[hybrid DFT (HSE06)] rhombohedral dysprosium oxyfluoride, electron carriers: highest power factor normalised by the relaxation time at room temperature = 19 ×10¹⁰ W/(m K² s), highest power factor normalised by the relaxation time at 600 K = 35 ×10¹⁰ W/(m K² s), highest power factor normalised by the relaxation time at 900 K = 49 ×10¹⁰ W/(m K² s)
[DFT (r2SCAN)] L12 hafnium trialuminide (Pm-3m, cubic), magnesium in an interstitial position: volume occupied by a single inserted Mg atom = 23.4 Å³, change in total magnetic moment of the cell on adding one Mg atom = 0.00 μ_B
[r2SCAN+rVV10] SrY2Se3 (P-3m1, trigonal): B_0 = 70 GPa
[r2SCAN with HSE06 band edges] AgAsTeO6 (P-31c, trigonal), substitutional nitrogen impurity at the oxygen site, in equilibrium with the phases into which the crystal would decompose: defect formation energy E^f for a mid-gap Fermi level = 4.23 eV
[optB88-vdW] Hf3Se2 (I4/mmm, tetragonal), 2D sheet, 2 layers: cleaving energy = 0.52 J/m2
[DFT (r2SCAN)] WC-type niobium nitride, substitutional antimony impurity at the niobium site, 1 in 18: substitution energy E_sub = 5.78 eV
[r2SCAN+U shifted to the HSE06 gap] Co2HTeO6 (P1, triclinic): long-wavelength limit of the optical refractive index n_∞ = 2.02, electronic part of the relative permittivity (ε_el) = 4.09, n(589 nm) = 2.09, Δn (long-wavelength limit) = 0.141, Δn(589 nm) = 0.159, Abbe value = 22
[r2SCAN+U] K2CdFeF6 (I4/mmm, tetragonal): electron band mass = 0.53 m_e
[DFT (r2SCAN)] FeRhPt6 (P4/mmm, tetragonal): Fermi-level density of states = 0.99 per eV per atom
[r2SCAN+rVV10 with HSE06 band edges] W(110) (Im-3m)/KTbS2(0001) (R-3m) interface (remark: this method failed a lab check: a barrier's change between two metals on one substrate; 4f levels left out): electron injection barrier = 2.89 eV, hole injection barrier = 0.26 eV
[DFT (r2SCAN)] SrFe2OS2 (Pmmn): nearest-neighbour Fe–O distance = 1.87 Å, nearest-neighbour Fe–S distance = 2.30 Å, nearest-neighbour Sr–O distance = 2.49 Å
[r2SCAN+rVV10] C3H4CuN3S (P2_1/c, monoclinic): electron band mass = 2.40 m_e
[DFT (r2SCAN)] La2Ni2Pt5In (P4/mbm, tetragonal): E_form = -0.83 eV/atom
[DFT (r2SCAN)] LiTh2(PO4)3 (Cc): main component V_zz of the EFG tensor at Li = -0.27 ×10²¹ V/m², EFG asymmetry parameter η at the Li site = 0.95, magnitude of the Li quadrupole coupling constant = 0.264 MHz, max. NQR freq. (Li) = 0.151 MHz
[r2SCAN+U] wurtzite manganese(II) oxide (P6_3mc, hexagonal): G-modulus = 25.9 GPa, Young modulus = 72.4 GPa, Poisson's ratio σ = 0.40, calculated density = 4.43 g cm⁻³, hydrostatic bulk modulus = 118 GPa, elastic anisotropy index Aᵁ = 0.05 [expt.: MnO (Fm-3m): density 5.4 g/cm³ (298 K); MnO (cubic, Fm-3m): shear modulus 66 GPa (polycrystal, 293 K), Young's modulus 173 GPa (polycrystal, 293 K); MnO (manganosite, Fm-3m): bulk modulus 144 GPa (isothermal, static compression); MnO (rock salt, Fm-3m): Poisson's ratio 0.31 (303 K, Hill average of single-crystal constants, resonance)]
[PET-OMat-S (machine-learned potential)] MnAu9Ni2 (P4/mmm, tetragonal): Hill-averaged shear modulus G_H = 22.05 GPa, E_VRH = 62.80 GPa, elastic stiffness coefficient c11 = 153.7 GPa, elastic stiffness coefficient c12 = 125.6 GPa, elastic stiffness coefficient c13 = 130.4 GPa, elastic stiffness coefficient c33 = 155.2 GPa
[r2SCAN with HSE06 band edges] LiAuF4 (C2/c), interstitial Cu, in the growth that favours it most: defect formation energy E^f for a mid-gap Fermi level = 1.91 eV
[r2SCAN+rVV10] BaCaNi (P21/m): σ_abs/V for a small spherical nanoparticle in water at λ = 400–700 nm = 29 μm²/μm³, σ_abs/V for a small spherical nanoparticle in water at λ = 700–1350 nm = 8.1 μm²/μm³
[r2SCAN shifted to the HSE06 gap] dilithium tetrachlorocuprate (Li2CuCl4) (C2/m, monoclinic): long-wavelength limit of the optical refractive index n_∞ = 1.80, electronic part of the relative permittivity (ε_el) = 3.25, n(589 nm) = 1.86, Δn (long-wavelength limit) = 0.175, Δn(589 nm) = 0.222, Abbe value = 15
[PBEsol+SOC] MgNiPtZn (F-43m, cubic): computed E_gap = 0.00 eV
[evGW0@r2SCAN] wurtzite beryllium selenide (P6_3mc, hexagonal), +4.5% shear strain between [1-100] and [11-20]: computed min. direct gap = 5.270 eV [expt.: unstrained BeSe (zincblende, F-43m): smallest direct gap 5.5 eV (direct gap at zone centre)]
[r2SCAN+rVV10] SnP2Se3S3 (R3, rhombohedral): B/G = 1.45, longitudinal sound velocity v_L = 3.39 km/s, transverse acoustic velocity = 2.03 km/s, mean acoustic wave velocity = 2.25 km/s, Debye temperature θ_D = 230 K, glass limit of κ_lat = 0.49 W/m·K
[DFT (r2SCAN)] Ni3In (P63/mmc), dilute Sn solute (remark: it replaces In; with a chemical potential of -0.44 eV for the replaced atom): solution enthalpy referenced to the pure solute element = -0.78 eV
[r2SCAN+rVV10] Ru(CO)3(BF4)2·3H2O (R-3): computed smallest direct gap = 4.90 eV